Simulation summary

[PET-MAD-S 1.6 (machine-learned potential)] Rb3Cl2Br (space group P-6m2): unit-cell volume (6 atoms) = 226.0 Å³
[DFT (LDA)] Rb3Ta2AsS11 (space group Cc): unit-cell volume (68 atoms) = 1627 Å³
[DFT-PBEsol] Sn4PbGeSi2 (space group Cm): unit-cell volume = 473.7 Å³, number of atoms in the cell = 16, volume per atom = 29.61 Å³
[DFT-r2SCAN] Sn4CGe3 (space group P3m1): unit-cell volume = 203.3 Å³, number of atoms in the cell = 8
[HSE06+D3] CS14 (space group R-3m): unit-cell volume (hexagonal axes) = 1256 Å³, number of atoms in the cell = 45, volume per atom = 27.90 Å³
[SevenNet-0 (machine-learned potential)] CaMgCo3O8 (space group Cm): unit-cell volume = 279.6 Å³, number of atoms in the cell = 26, volume per atom = 10.75 Å³
[DFT-PBEsol] FeSn2 (iron distannide) (space group I4/mcm): unit-cell volume (Z = 4) = 217.5 Å³, volume per atom = 18.12 Å³
[DFT-r2SCAN] In3GaAl2Sb6 (space group Pmm2): unit-cell volume = 385.1 Å³, number of atoms in the cell = 12, volume per atom = 32.09 Å³